Simulation summary

Calculations on intermetallic Hf2VNi [P4/mmm, #123] with r2SCAN yield an energy above the ground-state hull of 43 meV per atom, an E_coh of 5.72 eV atom⁻¹, a total density of states (TDOS) at EF of 0.98 per eV per atom, a bare Sommerfeld coefficient of 9.28 mJ/(mol K²), a density of 11.31 g cm⁻³ and a formation energy E_f calculated with spin–orbit coupling (SOC) of -0.216 eV atom⁻¹.
With r2SCAN, we obtain for the lead platinum oxide PbPt2O4 [P-1, #2] an energy above the ground-state hull of 0.0 meV per atom, an E_coh of 4.51 eV atom⁻¹, a total density of states (TDOS) at EF of 0.35 per eV per atom, a bare Sommerfeld coefficient of 5.81 mJ/(mol K²), a density of 11.77 g cm⁻³ and a formation energy E_f calculated with spin–orbit coupling (SOC) of -0.828 eV atom⁻¹.
With r2SCAN, we obtain for PuMg2CrH8 [P-3m1] an energy above the ground-state hull of 58 meV per atom, an E_coh of 2.68 eV atom⁻¹, a total density of states (TDOS) at EF of 0.28 per eV per atom, a bare Sommerfeld coefficient of 8.0 mJ/(mol K²), a density of 5.40 g cm⁻³ and a formation energy E_f calculated with spin–orbit coupling (SOC) of -0.267 eV atom⁻¹.
With r2SCAN, we obtain for intermetallic Sr2Zn3InGa4 [P-4m2, #115] an energy above the ground-state hull of 22 meV per atom, an E_coh of 2.59 eV atom⁻¹, a total density of states (TDOS) at EF of 0.29 per eV per atom, a bare Sommerfeld coefficient of 6.9 mJ/(mol K²) and a density of 6.03 g cm⁻³.